Calculated properties

crystal; symmetry; system; functional; remark; result
lukkulaisvaaraite (Ag2Pd14Te9); -; -; r2SCAN; -; "N_4d(EF) of Ag in states/(eV·Ag atom) 0.046; N_4d(EF) of Pd in states/(eV·Pd atom) 0.29; N_5s(EF) of Te in states/(eV·Te atom) 0.034; N_5p(EF) of Te in states/(eV·Te atom) 0.41"
GdxY1−xVO4 (x = 0.125); I41/amd, tetragonal; substitutionally disordered alloy; r2SCAN; -; "average Gd–O nearest-neighbor distance 2.39 angstrom; average Y–O nearest-neighbor distance 2.37 angstrom"
Sc3ZrIr; C2/m, monoclinic; -; r2SCAN; -; "mean Bader atomic volume of scandium 13.8 Å³; mean Bader atomic volume of zirconium 31.9 Å³; mean Bader atomic volume of iridium 31.5 Å³"
Ag3VF8; C222; -; r2SCAN; -; local magnetic moment on V 0.27 μ_B
Ba2TiS4; P21/m, monoclinic; Nb substitutional on Ti; DD-RSH-CAM; further charges may be stable; "(+/0) donor level above the valence band 2.76 eV; (+/0) donor level below the conduction band 1.25 eV"
Mo2NbSb; P42/mmc, tetragonal; -; SCAN; -; near-Fermi-level density of states (DOS, window half-width ≈ 0.2 eV) 0.519 states/eV per atom
beta-SrCN2; R-3m; Ba on Sr's site, in the growth that favours it most; r2SCAN with HSE06 band edges; -; E_form at the VBM (q = 0) 0.29 eV
Cmcm DyCl3(001) on R-3m Ba3Nb2O8(01-12), fit 2; -; -; r2SCAN+rVV10; -; "work of separation 0.986 J/m^2; smallest cross-interface atomic separation 2.08 angstrom; interface dipole 1.56 eV"
C12H12CaN2O8; P21/c, monoclinic; -; r2SCAN+rVV10; -; incompressibility 22 GPa
In2Al5P3As4; R3m, rhombohedral; -1.5% uniaxial strain along [0001]; HSE06; -; theoretical lowest direct bandgap 2.398 eV
MnTh2N3; Immm, orthorhombic; -; r2SCAN; -; maximum sphere-projected spin moment 2.39 μ_B
Ca4Al6CrO16; I-4, tetragonal; -; HSE06; -; "theoretical minimum vertical gap between the valence and conduction bands 4.26 eV; bandgap calculated with spin–orbit coupling (SOC) 4.26 eV"
BaCu2GeS4; P3121; -; r2SCAN+D4; -; ΔEf -1.0 eV/atom
Ni3O4; Cmmm, orthorhombic; -; r2SCAN+U; -; "F_vib including zero-point energy at 50 K 74 meV per atom; F_vib including zero-point energy at 100 K 73 meV per atom; F_vib including zero-point energy at 200 K 67 meV per atom; F_vib including zero-point energy at 298 K 55 meV per atom; F_vib including zero-point energy at 600 K -18 meV per atom; F_vib including zero-point energy at 1000 K -169 meV per atom"
ordered Ba0.5Ca0.5RhGe; P4mm, tetragonal; -; r2SCAN+rVV10; -; "Ge 4p orbital occupancy per atom 3.2; germanium 4p band centre (filled states only, Fermi level at zero) -3.06 eV"
cooperite (PtS); -; -; r2SCAN; -; "large-polaron binding energy for holes 3 meV; electron polaron binding energy (Fröhlich model) 3 meV"